Simulation summary

formula  space group  method  remark  result
vanadium chromium germanide (VCr$_4$Ge$_3$)  I4/mcm, tetragonal  DFT (LDA)  -  magnetic moment 0.00 μB/formula unit
lanthanum rhodium bromide (La$_2$RhBr$_2$)  P$\bar{3}$m1, trigonal  r2SCAN+D4  -  magnetic moment 0.00 μB/formula unit
Cu$_2$MnSiO$_4$  Pc, monoclinic  DFT-r2SCAN  another spin order may be lower  net magnetic moment 5.00 μB per formula unit
gallium(II) selenide  C2/m, monoclinic  r2SCAN+rVV10  -  total spin moment per formula unit 0.00 μB
ScFe6Ga6  Immm  DFT-PBE  -  net magnetic moment 10.50 μB/formula unit
silver(I) arsenate  P$\bar{4}$3n, cubic  DFT-r2SCAN  -  net magnetic moment per f.u. 0.00 μB
beryllium manganese cobalt oxide (Be$_3$Mn$_5$Co$_4$O$_{16}$)  C2, monoclinic  DFT-r2SCAN  another spin order may be lower  net magnetic moment 5.01 μB per formula unit
Ba-Sr-Cd-Bi compound Ba$_4$SrCdBi$_4$  I222, orthorhombic  DFT-PBEsol  -  total magnetic moment per formula unit 0.00 μB
Ca-Cu-Al compound CaCuAl  Imma, orthorhombic  DFT-r2SCAN  -  magnetic moment 0.00 μB per formula unit
cesium lithium iridium oxide (Cs$_3$LiIrO$_4$)  C2/c, monoclinic  DFT-r2SCAN  -  magnetic moment per formula unit 0.00 μB
NaMoO2  P63mc  r2SCAN+U  -  magnetic moment per formula unit 0.00 μB
L10 PdNi  P4/mmm  DFT-PBEsol  -  net magnetic moment 1.09 μB/formula unit
Ta-Ni-Co compound TaNiCo$_4$  F$\bar{4}$3m, cubic  PBEsol+SOC  another spin order may be lower  net moment 4.15 μB/formula unit
platinum titanium oxide (PtTiO$_4$)  I4$_1$md, tetragonal  DFT-PBEsol  -  total magnetic moment 0.00 μB/formula unit
LiGeTaWO$_8$  P$\bar{4}$2$_1$m, tetragonal  DFT-r2SCAN  -  net moment 0.00 μB/formula unit
ZrCrSe4  P2/m  r2SCAN+rVV10+SOC  -  net magnetic moment 2.39 μB/formula unit
strontium cobalt silicide (SrCoSi$_3$)  I4mm, tetragonal  DFT-r2SCAN  -  total spin moment 0.00 μB per formula unit
chromium(III) oxide  Ia$\bar{3}$, cubic  r2SCAN+U  -  magnetic moment 6.0 μB per formula unit
gadolinium nickel arsenide (GdNiAs)  P6$_3$/mmc, hexagonal  DFT-PBEsol  -  magnetic moment 7.09 μB/formula unit
Fe-Au compound FeAu$_5$  Cmmm, orthorhombic  DFT-PBEsol  not the ground state  total magnetic moment 3.13 μB per formula unit
CaFeSi2O6  C2/c  PBEsol+U  other calculations of this phase find no net moment  magnetic moment 4.0 μB/formula unit
cobalt platinum germanide (CoPt$_4$Ge$_3$)  I4/mmm, tetragonal  PBEsol+SOC  -  net moment per formula unit 0.00 μB
ytterbium osmium boride (YbOsB$_4$)  Cmmm, orthorhombic  DFT-r2SCAN  -  total spin moment per formula unit 0.00 μB
LaSeCl  P6$_3$/mmc, hexagonal  HSEsol  -  net moment per formula unit 0.00 μB
GaSb$_3$O$_6$  P2$_1$/c, monoclinic  r2SCAN+rVV10  -  net moment 0.00 μB/formula unit
BaLaFeTiO$_6$  I$\bar{4}$, tetragonal  vdW-DF2  not the ground state  total magnetic moment 4.98 μB/formula unit
Hf4TiC5  I4/m  DFT-r2SCAN  -  total magnetic moment 0.00 μB/formula unit
ZnSbP  P4$_1$, tetragonal  DFT-r2SCAN  -  magnetic moment 0.00 μB per formula unit
copper zirconium chloride (Cu$_2$ZrCl$_6$)  R$\bar{3}$, rhombohedral  r2SCAN+D4  -  total magnetic moment per formula unit 0.00 μB
ZnGa2O4  I-42d  DFT-r2SCAN  -  net magnetic moment per f.u. 0.00 μB
bismuth iron aluminum oxide (Bi$_2$FeAlO$_6$)  R3, rhombohedral  PBEsol0  not the ground state  net magnetic moment per f.u. 5.0 μB
titanium technetium silicide (TiTc$_2$Si)  Fm$\bar{3}$m, cubic  DFT-r2SCAN  -  total magnetic moment 0.00 μB/formula unit